Simulation summary

formula; symmetry; system; method; remark; result
Ba1 O4 Y2; Pnma; substitutional K impurity at the Ba site (KBa); HSE06; -; "transition level above valence band (+1/-1) 0.62 eV; transition level below conduction band (+1/-1) 4.22 eV"
LaMg3Bi3; R-3; Mg on La's site; r2SCAN+rVV10 with HSE06 band edges; -; "transition level above valence band (0/-1) 0.01 eV; transition level below conduction band (0/-1) 1.03 eV"
Cu2 Mg1 S1 Se3 Si1; Cm; substitutional Co impurity at the Mg site (CoMg); HSE06; -; "transition level above valence band (0/-1) 1.67 eV; transition level below conduction band (0/-1) 0.55 eV"
columbite-type ZnV2O6; -; vanadium-site vacancy (v_V); HSE06; -; "transition level above valence band (+1/0) 0.27 eV; transition level below conduction band (+1/0) 3.24 eV; transition level above valence band (0/-1) 2.16 eV; transition level below conduction band (0/-1) 1.35 eV; transition level above valence band (-1/-2) 2.43 eV; transition level below conduction band (-1/-2) 1.08 eV"
Ge1 Pd1 S3; C2/m; Ge antisite on the Pd site (GePd); HSE06; further charges may be stable; "transition level above valence band (+1/0) 0.79 eV; transition level below conduction band (+1/0) 1.44 eV"
BaCuSeF; P4/nmm; Cu on Ba's site; HSE06; further charges may be stable; "transition level above valence band (0/-1) 0.10 eV; transition level below conduction band (0/-1) 2.45 eV; transition level above valence band (-1/-3) 1.95 eV; transition level below conduction band (-1/-3) 0.60 eV"
Hg3 Mg1 S4; P-43m; substitutional Ce impurity at the Hg site (CeHg); r2SCAN+rVV10 with HSE06 band edges; further charges may be stable; "transition level above valence band (+2/+1) 0.27 eV; transition level below conduction band (+2/+1) 1.10 eV"
Ga1 In1 O4 Zn1; Cmcm; H interstitial (H_i); r2SCAN with HSE06 band edges; -; "transition level above valence band (+1/0) 2.72 eV; transition level below conduction band (+1/0) 0.02 eV"
B6 Ba2 Mg1 O12; R-3; substitutional N impurity at the O site (NO), 18f site at (0.05, 0.22, 0.41); HSE06; -; "transition level above valence band (+1/0) 0.46 eV; transition level below conduction band (+1/0) 6.73 eV; transition level above valence band (0/-1) 2.48 eV; transition level below conduction band (0/-1) 4.72 eV"
As1 S3 Sc1; Pnma; As antisite on the S site (AsS), Wyckoff 4c, x = 0.3, y = 0.25, z = 0.21; r2SCAN+rVV10 with HSE06 band edges; -; "transition level above valence band (+1/0) 0.68 eV; transition level below conduction band (+1/0) 0.91 eV; transition level above valence band (0/-1) 1.04 eV; transition level below conduction band (0/-1) 0.55 eV"
Cs1 Ho1 Te3 Zn1; Cmcm; substitutional Ba impurity at the Cs site (BaCs); HSE06; "further charges may be stable; 4f levels left out"; "transition level above valence band (+1/-1) 1.95 eV; transition level below conduction band (+1/-1) 0.12 eV"
As1 Ge2 Hg2 P3; C2; substitutional C impurity at the P site (CP), 2b (0, 0.27, 0.5); HSE06; -; "transition level above valence band (0/-1) 0.00 eV; transition level below conduction band (0/-1) 0.49 eV"
Na3AgO2; Ibam; interstitial O; DD-RSH-CAM; further charges may be stable; "transition level above valence band (0/-1) 2.36 eV; transition level below conduction band (0/-1) 1.21 eV"
O4 Pd1 Ti1; I4_1md; interstitial Ti (Ti_i); r2SCAN with HSE06 band edges; further charges may be stable; "transition level above valence band (+4/+2) 1.42 eV; transition level below conduction band (+4/+2) 0.74 eV"
K2Te3; Pnma; F on Te's site, site 4c at 0.24 0.25 0.79; HSE06; -; "transition level above valence band (+1/0) 0.46 eV; transition level below conduction band (+1/0) 0.81 eV; transition level above valence band (0/-1) 0.56 eV; transition level below conduction band (0/-1) 0.71 eV"
Sr3Ga3SbSi2O14; P321; F on O's site, site 2d at 1/3 2/3 0.78; DD-RSH-CAM; -; "transition level above valence band (+1/-1) 6.69 eV; transition level below conduction band (+1/-1) 0.90 eV"
Bi3 O6 Sc1; R-3; interstitial O (O_i); r2SCAN with HSE06 band edges; further charges may be stable; "transition level above valence band (0/-2) 1.08 eV; transition level below conduction band (0/-2) 2.38 eV"
Ca3Ge2As4; P21/c; Si on As's site, site 4e at 0.49 0.2 0.77; HSE06; -; "transition level above valence band (0/-1) 0.29 eV; transition level below conduction band (0/-1) 0.93 eV"
zinc-blende GaAs; F-43m; Ga on As's site next to S on As's site; HSE06; -; "transition level above valence band (+1/0) 0.22 eV; transition level below conduction band (+1/0) 1.13 eV; transition level above valence band (0/-1) 0.49 eV; transition level below conduction band (0/-1) 0.86 eV"
4H-SiC; P63mc; B on Si's site next to Mg on Si's site; HSE06; B_Si–Mg_Si can rearrange into a lower defect; "transition level above valence band (+1/0) 0.31 eV; transition level below conduction band (+1/0) 2.83 eV; transition level above valence band (0/-1) 0.66 eV; transition level below conduction band (0/-1) 2.48 eV; transition level above valence band (-1/-2) 1.05 eV; transition level below conduction band (-1/-2) 2.09 eV"
Be1 Hg1 S2; Pna2_1; interstitial S (S_i); HSE06; -; "transition level above valence band (+2/0) 0.79 eV; transition level below conduction band (+2/0) 1.78 eV"
Ba2LaSbO6; R-3; La on Ba's site; HSE06; -; "transition level above valence band (+1/-1) 4.34 eV; transition level below conduction band (+1/-1) 1.51 eV"
amorphous ZnSnO3; -; O-site vacancy (VO), site-to-site average; HSE06; "this method failed its lab check; a learned potential made the glass; only 1 of 6 sites gave a value"; "transition level above valence band (0/-1) 3.67 eV; transition level below conduction band (0/-1) -1.01 eV; transition level above valence band (-1/-2) 2.87 eV; transition level below conduction band (-1/-2) -0.20 eV"
Ag1 Au1 O2; P2_1/c; substitutional N impurity at the O site (NO); r2SCAN with HSE06 band edges; -; "transition level above valence band (0/-1) 1.36 eV; transition level below conduction band (0/-1) 0.45 eV"